Simulation summary

| Compound | Space group | Case | Theory | Remark | Result |
|---|---|---|---|---|---|
| amorphous Nb45Te55 oxide | - | - | r²SCAN+rVV10 | a learned potential made the glass | density 5.006 g/cm³; Young's modulus 56.881 GPa; mean coordination of the cations 4.806; mean bond length 1.961 Å; formation energy -1.955 eV/atom |
| amorphous Ge₃₈Sb₁₁Se₅₁ | - | - | r²SCAN+rVV10 | a learned potential made the glass | density 4.868 g/cm³; Young's modulus 26.372 GPa; mean coordination 2.883; mean bond length 2.517 Å; formation energy -0.126 eV/atom |
| amorphous 34.4Al₂O₃-47.3SiO₂-12.2Sc₂O₃-6.1La₂O₃ (mol%) | - | - | a learned potential | - | density 3.135 g/cm³; number density 76.359 atoms/nm³; mean coordination of the cations 4.657 |
| amorphous 71SiO₂-23.2B₂O₃-5.8Al₂O₃ (mol%) | - | - | r²SCAN+rVV10 | a learned potential made the glass | density 2.174 g/cm³; Young's modulus 52.980 GPa; mean coordination of the cations 3.640; mean bond length 1.555 Å; formation energy -2.833 eV/atom |
| hexagonal Cu₂HfGa | P6₃/mmc | - | r2SCAN | - | density 10.50 g/cm³; energy above competing phases 26 meV/atom; cohesive energy 4.57 eV/atom; states at Fermi level 0.37 per eV per atom |
| orthorhombic Ti₂Ga₅Ge | Cmmm | - | r2SCAN | - | density 6.95 g/cm³; energy above competing phases 25 meV/atom; cohesive energy 3.79 eV/atom; states at Fermi level 0.23 per eV per atom |
| orthorhombic Nb₁₁WB₁₂O | Amm2 | NSP calculation | r2SCAN | - | density 7.98 g/cm³; cohesive energy 7.00 eV/atom; states at Fermi level 0.266 per eV per atom |
| amorphous 81.9SnO₂-6.4Ga₂O₃-11.7SiO₂ (mol%) | - | - | r²SCAN+rVV10 | a learned potential made the glass | density 6.002 g/cm³; Young's modulus 117 GPa; mean coordination of the cations 5.53; mean bond length 2.013 Å; formation energy -1.89 eV/atom |
| amorphous Ge₃₁Si₈Se₆₁ | - | - | a learned potential | - | density 4.115 g/cm³; number density 33.976 atoms/nm³; mean coordination 2.768 |
| cubic PbGeTe₂ | Fd3̄m | - | r²SCAN+rVV10 | - | density 7.39 g/cm³; energy above competing phases 47 meV/atom; cohesive energy 3.27 eV/atom |
| amorphous 61.4HfO₂-13.6Nb₂O₅-25ZrO₂ (mol%) | - | - | r²SCAN+rVV10 | a learned potential made the glass | density 7.30 g/cm³ |
| La2Pt4Ge3Si | P-4m2 | - | r2SCAN | - | density 11.3 g/cm³ |